Simulation summary

At the PBEsol+DMFT level, tetragonal ZrNi2Si2 (I4/mmm, no. 139) (uniaxial strain ∥ [001]: -0.75%) shows an electronic specific heat coefficient Cel/T of 6.280 mJ/(mol K²).

At the r2SCAN level, TbCoC (P42/mmc) shows an energy above hull (E_hull) of 0.0 meV per atom, a N(EF) of 0.23 per eV per atom, a γ_band of 1.62 mJ/(mol K²), a ρ_calc of 8.28 g cm⁻³ and a net magnetic moment excluding 4f moments of 0.00 μB per formula unit.

According to r2SCAN+U, rhombohedral CoIn2SnO6 (R3, no. 146) has a phonon contribution to the entropy (T = 50 K) of 11 J/(mol K), a phonon contribution to the entropy (T = 100 K) of 47 J/(mol K), a phonon contribution to the entropy (T = 200 K) of 128 J/(mol K), a phonon contribution to the entropy (T = 298 K) of 199 J/(mol K), a phonon contribution to the entropy (T = 600 K) of 351 J/(mol K) and a phonon contribution to the entropy (T = 1000 K) of 473 J/(mol K).

At the r2SCAN level, monoclinic Hf2V4Al3C3 (C2/c, no. 15) shows an energy above hull (E_hull) of 0.0 meV per atom, a cohesive energy of the solid of 6.12 eV/atom, a N(EF) of 0.50 per eV per atom, a γ_band of 14.2 mJ/(mol K²), a ρ_calc of 7.21 g cm⁻³ and a SOC-corrected formation energy of -0.696 eV/atom.